{"compound": "rhombohedral Ga5B2As4Sb3", "space_group": "R3m, no. 160", "method": "HSE06", "calculated Eg [eV]": 0.0}